formula & symmetry & system & method & remark & result \\
\hline
LaMgAuP2 & P3m1 & electrons & HSE06+SOC & - & absolute Seebeck coefficient S(T = 300 K) at doping level N = 1e+18 cm⁻³ -543 uV/K; absolute Seebeck coefficient S(T = 300 K) at doping level N = 1e+19 cm⁻³ -345 uV/K; absolute Seebeck coefficient S(T = 300 K) at doping level N = 1e+20 cm⁻³ -158 uV/K; absolute Seebeck coefficient S(T = 300 K) at doping level N = 1e+21 cm⁻³ -41 uV/K \\
La₃BiO₆ & R3̄, #148 & n-type conduction & r2SCAN+SOC & The electrons are so heavy that they may hop rather than move in bands, which the calculation assumes & absolute Seebeck coefficient S(T = 300 K) at doping level N = 1e+18 cm⁻³ -729 uV/K; absolute Seebeck coefficient S(T = 300 K) at doping level N = 1e+19 cm⁻³ -531 uV/K; absolute Seebeck coefficient S(T = 300 K) at doping level N = 1e+20 cm⁻³ -332 uV/K; absolute Seebeck coefficient S(T = 300 K) at doping level N = 1e+21 cm⁻³ -130 uV/K \\
hexagonal Ge2Sb2Te5 & P-3m1 & holes & HSE06+SOC & - & absolute Seebeck coefficient S(T = 300 K) at doping level N = 1e+18 cm⁻³ 261 uV/K; absolute Seebeck coefficient S(T = 300 K) at doping level N = 1e+19 cm⁻³ 147 uV/K; absolute Seebeck coefficient S(T = 300 K) at doping level N = 1e+20 cm⁻³ 110 uV/K \\
Na₂Pd(SeO₄)₂ & P1̄, #2 & mobile holes (h⁺) & r2SCAN+SOC & The holes are so heavy that they may hop rather than move in bands, which the calculation assumes & absolute Seebeck coefficient S(T = 300 K) at doping level N = 1e+18 cm⁻³ 796 uV/K; absolute Seebeck coefficient S(T = 300 K) at doping level N = 1e+19 cm⁻³ 597 uV/K; absolute Seebeck coefficient S(T = 300 K) at doping level N = 1e+20 cm⁻³ 398 uV/K; absolute Seebeck coefficient S(T = 300 K) at doping level N = 1e+21 cm⁻³ 195 uV/K \\
NaY(PO₄)F & C2/m, #12 & mobile holes (h⁺) & HSE06+SOC & The holes are so heavy that they may hop rather than move in bands, which the calculation assumes & absolute Seebeck coefficient S(T = 300 K) at doping level N = 1e+18 cm⁻³ 814 uV/K; absolute Seebeck coefficient S(T = 300 K) at doping level N = 1e+19 cm⁻³ 616 uV/K; absolute Seebeck coefficient S(T = 300 K) at doping level N = 1e+20 cm⁻³ 418 uV/K; absolute Seebeck coefficient S(T = 300 K) at doping level N = 1e+21 cm⁻³ 222 uV/K \\
wurtz-kesterite Ag₂CdSnS₄ & - & mobile holes (h⁺) & HSE06+SOC & - & absolute Seebeck coefficient S(T = 300 K) at doping level N = 1e+18 cm⁻³ 570 uV/K; absolute Seebeck coefficient S(T = 300 K) at doping level N = 1e+19 cm⁻³ 375 uV/K; absolute Seebeck coefficient S(T = 300 K) at doping level N = 1e+20 cm⁻³ 196 uV/K; absolute Seebeck coefficient S(T = 300 K) at doping level N = 1e+21 cm⁻³ 70 uV/K \\
BaZnOTe & P6₃mc, #186 & n-type conduction & HSE06+SOC & - & absolute Seebeck coefficient S(T = 300 K) at doping level N = 1e+18 cm⁻³ -316 uV/K; absolute Seebeck coefficient S(T = 300 K) at doping level N = 1e+19 cm⁻³ -143 uV/K; absolute Seebeck coefficient S(T = 300 K) at doping level N = 1e+20 cm⁻³ -99 uV/K; absolute Seebeck coefficient S(T = 300 K) at doping level N = 1e+21 cm⁻³ -34 uV/K \\
C₁₈H₂₆K₂N₂O₄S₄ & P1̄, #2 & n-type conduction & r2SCAN+SOC & - & absolute Seebeck coefficient S(T = 300 K) at doping level N = 1e+18 cm⁻³ -687 uV/K; absolute Seebeck coefficient S(T = 300 K) at doping level N = 1e+19 cm⁻³ -489 uV/K; absolute Seebeck coefficient S(T = 300 K) at doping level N = 1e+20 cm⁻³ -290 uV/K; absolute Seebeck coefficient S(T = 300 K) at doping level N = 1e+21 cm⁻³ -85 uV/K \\
ThCu₂Si₂ & I4/mmm, #139 & mobile holes (h⁺) & r2SCAN+SOC & The undoped crystal's own electrons and holes change the coefficient by 10 μV/K or more up to 10²¹ per cm³ at 300 K, up to 10²¹ at 600 K and up to 10²¹ at 900 K, and the second set's often at heavier doping and lower temperature too. Those values, of which some even have their sign reversed, hang on the overlap, and on giving electrons and holes the same relaxation time. r2SCAN can close a real gap & absolute Seebeck coefficient S(T = 300 K) at doping level N = 1e+18 cm⁻³ 3 uV/K; absolute Seebeck coefficient S(T = 300 K) at doping level N = 1e+19 cm⁻³ 3 uV/K; absolute Seebeck coefficient S(T = 300 K) at doping level N = 1e+20 cm⁻³ 3 uV/K; absolute Seebeck coefficient S(T = 300 K) at doping level N = 1e+21 cm⁻³ 5 uV/K \\
tetragonal InTe & I4/mcm & electrons & HSE06+SOC & - & absolute Seebeck coefficient S(T = 300 K) at doping level N = 1e+18 cm⁻³ -302 uV/K; absolute Seebeck coefficient S(T = 300 K) at doping level N = 1e+19 cm⁻³ -251 uV/K; absolute Seebeck coefficient S(T = 300 K) at doping level N = 1e+20 cm⁻³ -101 uV/K; absolute Seebeck coefficient S(T = 300 K) at doping level N = 1e+21 cm⁻³ -39 uV/K \\
LaInOSe₂ & P4/nmm, #129 & mobile holes (h⁺) & r2SCAN+SOC & The undoped crystal's own electrons and holes change the coefficient by 10 μV/K or more up to 10¹⁸ per cm³ at 900 K, and the second set's often at heavier doping and lower temperature too. Those values hang on the gap, and on giving electrons and holes the same relaxation time. r2SCAN usually makes a gap too narrow. HSE06 gives these bands a gap of 1.59 eV & absolute Seebeck coefficient S(T = 300 K) at doping level N = 1e+18 cm⁻³ 474 uV/K; absolute Seebeck coefficient S(T = 300 K) at doping level N = 1e+19 cm⁻³ 280 uV/K; absolute Seebeck coefficient S(T = 300 K) at doping level N = 1e+20 cm⁻³ 115 uV/K; absolute Seebeck coefficient S(T = 300 K) at doping level N = 1e+21 cm⁻³ 56 uV/K \\
TlCuPS3 & P21/c & electrons & HSE06+SOC & - & absolute Seebeck coefficient S(T = 300 K) at doping level N = 1e+18 cm⁻³ -414 uV/K; absolute Seebeck coefficient S(T = 300 K) at doping level N = 1e+19 cm⁻³ -223 uV/K; absolute Seebeck coefficient S(T = 300 K) at doping level N = 1e+20 cm⁻³ -81 uV/K; absolute Seebeck coefficient S(T = 300 K) at doping level N = 1e+21 cm⁻³ -43 uV/K \\
SnO & Pmn2₁, #31 & n-type conduction & r2SCAN+SOC & - & absolute Seebeck coefficient S(T = 300 K) at doping level N = 1e+18 cm⁻³ -386 uV/K; absolute Seebeck coefficient S(T = 300 K) at doping level N = 1e+19 cm⁻³ -198 uV/K; absolute Seebeck coefficient S(T = 300 K) at doping level N = 1e+20 cm⁻³ -78 uV/K; absolute Seebeck coefficient S(T = 300 K) at doping level N = 1e+21 cm⁻³ -40 uV/K \\
PtSnS & Pca21 & electrons & r2SCAN+SOC & The undoped crystal's own electrons and holes change the coefficient by 10 μV/K or more up to 10¹⁹ per cm³ at 900 K, and the second set's often at heavier doping and lower temperature too. Those values hang on the gap, and on giving electrons and holes the same relaxation time. r2SCAN usually makes a gap too narrow. HSE06 gives these bands a gap of 1.03 eV & absolute Seebeck coefficient S(T = 300 K) at doping level N = 1e+18 cm⁻³ -405 uV/K; absolute Seebeck coefficient S(T = 300 K) at doping level N = 1e+19 cm⁻³ -226 uV/K; absolute Seebeck coefficient S(T = 300 K) at doping level N = 1e+20 cm⁻³ -102 uV/K; absolute Seebeck coefficient S(T = 300 K) at doping level N = 1e+21 cm⁻³ -42 uV/K \\
NaSCN & Pnma, #62 & n-type conduction & HSE06+SOC & - & absolute Seebeck coefficient S(T = 300 K) at doping level N = 1e+18 cm⁻³ -646 uV/K; absolute Seebeck coefficient S(T = 300 K) at doping level N = 1e+19 cm⁻³ -449 uV/K; absolute Seebeck coefficient S(T = 300 K) at doping level N = 1e+20 cm⁻³ -258 uV/K; absolute Seebeck coefficient S(T = 300 K) at doping level N = 1e+21 cm⁻³ -100 uV/K \\
RbPbPS₄ & P2₁2₁2₁, #19 & mobile holes (h⁺) & r2SCAN+SOC & - & absolute Seebeck coefficient S(T = 300 K) at doping level N = 1e+18 cm⁻³ 717 uV/K; absolute Seebeck coefficient S(T = 300 K) at doping level N = 1e+19 cm⁻³ 519 uV/K; absolute Seebeck coefficient S(T = 300 K) at doping level N = 1e+20 cm⁻³ 322 uV/K; absolute Seebeck coefficient S(T = 300 K) at doping level N = 1e+21 cm⁻³ 135 uV/K \\